rev-vdW-DF2 predicts that a sheet of AlTe in C2/m (1 layer) has an energy of cleavage of 0.25 J/m².
PET-OMAD-S+D3(BJ) (machine-learned potential) gives a 2D sheet of lead cadmium iodide (Pb2CdI6) in P-31m, trigonal (1-layer) an energy of cleavage of 0.33 J/m².
MACE-MPA-0+D3(BJ) (machine-learned potential) predicts that a 2D sheet of hafnium titanium tin sulfide (Hf2TiSnS8) in C2/m, monoclinic (2L) has an energy of cleavage of 0.41 J/m².
rVV10 gives a 2D sheet of nickel gallium selenide (Ni5GaSe2) in I4/mmm, tetragonal (2L) an energy of cleavage of 0.55 J/m².
vdW-DF3-opt1 predicts that a sheet of VSe2H in R3m (5 layers) has an energy of cleavage of 0.36 J/m².
HSE06+D3 predicts that a 2D sheet of lithium thallium chloride (LiTlCl4) in C2/m, monoclinic (1-layer) has an energy of cleavage of 0.14 J/m².
r2SCAN+D3(BJ) predicts that a sheet of Sn3Ge2S2Se8 in Cm (1 layer) has an energy of cleavage of 0.31 J/m².
MACE-MPA-0+D3(BJ) (machine-learned potential) predicts that a sheet of MgVI4 in P2/m (2 layers) has an energy of cleavage of 0.22 J/m².
r2SCAN+D3(BJ) gives a sheet of SnTeS4 in C2/m (2 layers) an energy of cleavage of 0.31 J/m².
r2SCAN+D3(BJ) predicts that a 2D sheet of AsP in P3m1, trigonal (4L) has an energy of cleavage of 0.36 J/m².
rVV10 predicts that a sheet of PbO in P63mc (4 layers) has an energy of cleavage of 0.40 J/m².
r2SCAN+D3(BJ) predicts that a sheet of Hf2Zr2VSe10 in C2/m (2 layers) has an energy of cleavage of 0.39 J/m².
r2SCAN+D3(BJ) gives a 2D sheet of InSbS3 in C2/m, monoclinic (2L) an energy of cleavage of 0.29 J/m².
rVV10 gives a sheet of ZrSnS3Se in Cm (2 layers) an energy of cleavage of 0.37 J/m².
rVV10 predicts that a 2D sheet of PtSSe in C2/m, monoclinic (1-layer) has an energy of cleavage of 0.47 J/m².
r2SCAN+D3(BJ) gives a 2D sheet of hafnium vanadium tin sulfide (HfVSnS6) in Cm, monoclinic (2L) an energy of cleavage of 0.36 J/m².